Crystal & Symmetry & System & Method & Remark & Result \\
\hline
Al$_{3}$PtCo$_{2}$ & P4/mmm, no. 123 & - & r²SCAN & - & DOS within ~0.4 eV of E$_{F}$ 0.358 states/eV per atom \\
(01$\bar{1}$1) Y$_{2}$O$_{2}$Se surface & P$\bar{3}$m1, no. 164 & - & r2SCAN+rVV10 & - & depth of the conduction band minimum below the vacuum level in semilocal DFT 2.61 eV; depth of the valence band maximum below the vacuum level in semilocal DFT 5.15 eV \\
Ru$_{2}$MoHf$_{3}$ & P4/mmm, no. 123 & - & r²SCAN & metallic, and in good metals electrons carry most of the heat & carrier thermal conductivity at 300 K according to the Wiedemann–Franz law 54 W/mK; bulk/shear modulus ratio 2.20; P-wave velocity V$_{P}$ 4.84 km s⁻¹; S-wave velocity V$_{S}$ 2.57 km s⁻¹; mean sound speed 2.88 km s⁻¹; T$_{D}$ 331 K; κ$_{min}$ 0.83 W/mK \\
Zr$_{2}$Pt$_{2}$GePb & R3m, no. 160 & - & GGA-PBEsol & - & minimum optical phonon frequency ω$_{min}$ at the Γ point (imaginary modes negative) 74.56 cm-1 \\
ZrPbO$_{4}$ & I4$_{1}$md, no. 109 & n-type carriers & HSE06 with spin–orbit coupling & - & max. power factor/τ (T = 300 K) 2.3 ×10¹⁰ W/(m K² s); max. power factor/τ (T = 600 K) 6.2 ×10¹⁰ W/(m K² s); max. power factor/τ (T = 900 K) 11 ×10¹⁰ W/(m K² s) \\
TiSi$_{2}$(111) [Fddd]/cubic InSb(110) stack & - & - & r2SCAN+rVV10 & this method failed a lab check: work of separation & work of separation per unit area 0.86 J m-2 \\
ordered Cd$_{0.5}$Zn$_{0.5}$S & Pmn2$_{1}$, no. 31 & - & HSE & - & density 4.454 g/cc; average nearest-neighbor distance ⟨d$_{NN}$⟩ 2.394 Å; unit-cell edge length a 3.978 Å; b lattice parameter 8.032 Å; lattice constant c 5.646 Å; average of the 4 shortest interatomic distances from the Cd site 2.533 Å \\
Y2Au3Sn2 & R-3m & 119Sn Mössbauer spectrum & r²SCAN & - & mean isomer shift δ with respect to CaSnO$_{3}$ or SnO$_{2}$ 1.77 mm/s \\
RhNiCo$_{2}$ & I$\bar{4}$m2, no. 119 & - & r²SCAN & - & saturation magnetization 1.40 T; spin polarization P at the Fermi energy -59 % \\
Zn$_{5}$Cu$_{2}$Ru & I4/mmm, no. 139 & - & r²SCAN & - & DOS at the Fermi level 0.31 per eV per atom \\
Nb2Pd9Sb & P4/mmm & - & r²SCAN & - & interband part of Im ε(ω) at a photon energy of 3 eV 24; interband part of Im ε(ω) at a photon energy of 5 eV 7.6 \\
ScGa/diamond(001) metal-semiconductor junction & - & - & r2SCAN with HSE06 band edges & this method failed its lab check & φ$_{Bn}$ 3.96 eV; φ$_{Bp}$ 1.34 eV \\
GaCrF$_{6}$ & P$\bar{3}$, no. 147 & - & HSE & - & calculated band-gap energy 4.88 eV \\
Mo$_{3}$GdBaKO$_{12}$ & C2, no. 5 & - & r²SCAN & - & unsigned quadrupole coupling constant (QCC) of Ba 39.7 MHz; highest Ba NQR frequency 22.4 MHz \\
hexagonal beta-CuSCN & - & - & r²SCAN & - & compression modulus 53 GPa \\
Pd$_{5}$Mg$_{2}$Y & I4/mmm, no. 139 & - & r²SCAN & - & unscreened plasma energy ħω_pl 4.5 eV; rms Fermi velocity √⟨v_F²⟩ 0.67 ×10⁶ m/s; electronic density of states N(E$_{F}$) for both spin directions 0.28 per eV per atom; electron-phonon coupling strength 0.15; transport electron-phonon coupling constant 0.15; phonon energy at which the cumulative transport electron-phonon coupling reaches half its total 14 meV \\